Simulation summary

LiSrSb (Pnma), (101) surface, ending in Sb over 2 Sr, from the bulk band edges / hybrid DFT (HSE06) / surface electron affinity 2.02 eV
monoclinic Ag₂Ga₂Te₃Se (110) surface (C2, #5), Ag-terminated, with Te beneath, from the bulk band edges / r2SCAN+rVV10 / surface electron affinity 4.40 eV
SrSnF4 (P4/nmm), (102) surface, ending in F over F and F, from the bulk band edges / hybrid DFT (HSE06) / surface electron affinity 2.58 eV
monoclinic Ca₂AlMoO₆ (101̄) surface (P2₁/c, #14), terminated by 2 O, with O beneath, from the bulk band edges / hybrid DFT (HSE06) / surface electron affinity 3.57 eV
CdBr₂, 2D slab / DFT (r2SCAN) / electron affinity 3.69 eV
rhombohedral Ba₄HfO₆ (011̄2) surface (R3̄c, #167), O-terminated, with 2 Ba, O, O, Ba and O beneath, from the bulk band edges / DFT (r2SCAN) / surface electron affinity -0.67 eV
orthorhombic Pb₅Zr₂Ti₃O₁₅ (100) surface (Pmm2, #25), Pb₅O₅-terminated, with Zr₂Ti₃O₁₀ beneath, from the bulk band edges / hybrid DFT (HSE06) / surface electron affinity 1.96 eV
triclinic NaLiCO₃ (010) surface (P1, #1), Li-terminated, with 2 Li beneath, from the bulk band edges / DFT (r2SCAN) / surface electron affinity 0.54 eV